| compound | symmetry | functional | result |
|---|---|---|---|
| Ag2BC2 | I4/mmm | DFT-PBEsol | cell volume V (Z = 2) 121.9 Å³; volume per atom 12.19 Å³ |
| lead diselenite | P2₁/c, No. 14 | MACE-MPA-0 (machine-learned potential) | cell volume V (Z = 4) 569.8 Å³ |
| Cd6SbO8 | Fm-3m | DFT-r2SCAN | unit cell volume (60 atoms) 847.8 Å³; volume per atom 14.13 Å³ |
| chalcopyrite magnesium silicon arsenide | I4̄2d, No. 122 | DFT-PBEsol | cell volume V 374.2 Å³; number of formula units Z 4 |
| wurtz-stannite AgCd₂GaS₄ | - | optB86b-vdW | cell volume 375.0 Å³; number of atoms in the cell 16; volume per atom 23.44 Å³ |
| Sr₂PuS₄ | Pbam, No. 55 | r²SCAN+rVV10 | unit-cell volume 368.1 Å³; number of formula units Z 2 |
| nickel germanide | F4̄3m, No. 216 | DFT (LDA) | unit cell volume (8 atoms) 139.3 Å³ |
| ordered Cd₀.₂₅Zn₀.₇₅S | P4̄3m, No. 215 | DFT-PBEsol | cell volume V (8 atoms) 163.9 Å³ |
| ScInN2 | R-3m | DFT-PBEsol | unit-cell volume (hexagonal axes) 284.6 Å³; number of formula units Z 6 |
| Li4O(O2) | Pnma | DFT-r2SCAN | unit-cell volume 252.3 Å³; number of atoms in the cell 28 |
| PbGe | P63mc | rSCAN | volume of the conventional unit cell 126.9 Å³; number of atoms in the cell 4; volume per atom 31.72 Å³ |
| V₃Mo₂O₁₂ | Pbcn, No. 60 | DFT-r2SCAN | unit cell volume 1072 Å³; number of atoms in the cell 68 |
| Sr4Au4BiSb3 | P-43m | r²SCAN+SOC | cell volume 348.1 Å³; number of atoms in the cell 12 |
| Be₂Al₃BS₈ | P4̄, No. 81 | DFT-r2SCAN | unit cell volume (Z = 1) 247.2 Å³; volume per atom 17.66 Å³ |
| TiSiC₂ | P3m1, No. 156 | PET-OMat-S (machine-learned potential) | volume of the conventional unit cell (8 atoms) 95.03 Å³ |
| Sc₃VCr₂CH | Fd3̄m, No. 227 | DFT-r2SCAN | cell volume V (128 atoms) 1925 Å³; volume per atom 15.04 Å³ |